First-principles data

Within r²SCAN, NaLa2PtO6 (P21/c) is found to have a V/N of 13 Å^3/atom. Zr3O3N2 (Cmcm) was studied in HSE06, where its calculated band gap Eg equals 4.1 eV. Within r²SCAN, La3MgZn8 (R3m) (remark: metallic, and in good metals electrons carry most of the heat) is found to have a Pugh's ductility index (B/G) of 2.88, a longitudinal wave velocity of 3.66 km/s, a transverse acoustic velocity of 1.78 km/s, a Debye velocity of 2.00 km/s, a θD of 220 K and a minimum lattice thermal conductivity of 0.54 W/(m·K). TiGeO4 (P21/c) (T = 300 K) was studied in r²SCAN, where its κ-weighted median phonon speed equals 4.4 km/s. P-62m TaN(10-11) on Cmcm ZrSi2(010) was studied in r²SCAN+rVV10, where its separation work equals 3.66 J m⁻², its smallest cross-interface atomic separation equals 1.75 Å and its Φ(film) − Φ(substrate) equals -1.33 eV. Within r²SCAN, Pb2HgF6 (Immm) is found to have a formation energy of -2.2 eV atom⁻¹. Within PBEsol + spin-orbit coupling, NaCl-type ThAs is found to have a phonon cutoff energy of 24 meV. Within r²SCAN, Ba3MgPtO6(10-11) surface (R-3c) (O-terminated, with BaMg beneath and, on the other side, Ba-terminated, with O beneath) is found to have an average surface energy of 1.13 J m⁻², an offset of occupied surface levels above the VB edge of 0.45 eV, an empty surface state depth below EC of 1.60 eV and an isotropic part of the mean tensile surface stress of 0.5 N/m.